Calculated properties

monoclinic MnSb2Se4 [No. 12], 121Sb Mössbauer parameters by r²SCAN+rVV10 => ⟨δ⟩ relative to InSb -6.28 mm/s
orthorhombic BaLiSbS3 [No. 55], 121Sb Mössbauer parameters by r²SCAN+rVV10 => ⟨δ⟩ relative to InSb -3.06 mm/s
monoclinic Ti2Zr4C3Sb3 [No. 15], 121Sb Mössbauer parameters by r²SCAN => ⟨δ⟩ relative to InSb 0.15 mm/s
tetragonal InRh4Ca2Sb3 [No. 115], 121Sb Mössbauer parameters by r²SCAN => ⟨δ⟩ relative to InSb 1.93 mm/s